Computed values

Calculations on CrNiRh2 (Pmmm, orthorhombic) with r²SCAN yield a free-carrier plasma energy without interband screening of 5.10 eV, a minimum unscreened plasma energy over polarizations of 4.46 eV, a first (lowest) plasmon energy of 9.16 eV, a −ε1/ε2 at 633 nm of 0.52, a solar absorptance αs (opaque) of 27 % and a luminous transmittance T_lum for a 10 nm thin film of 15 %.